Calculated properties

Task: estimate the HSE06 result for VAlSrO5 [C2/c, monoclinic].
Answer: calculated largest gap near EF 4.066 eV and calculated energy of the lowest unoccupied state relative to the highest occupied state 4.066 eV

Q: What does PBEsol give for VTiC2 [I41/amd, tetragonal]?
A: The incompressibility is 298 GPa.

Q: What does r2SCAN+rVV10 with HSE06 band edges give for N(Se) in Ge2SeS [P21/m, monoclinic]?
A: The (−1/0) level relative to the valence band maximum is 0.04 eV and the (−1/0) level's depth below the conduction band minimum is 1.51 eV.

Q: What does r²SCAN give for MoCoNi2 [I-4m2]?
A: The maximum spin moment within an atomic sphere is 1.35 μB.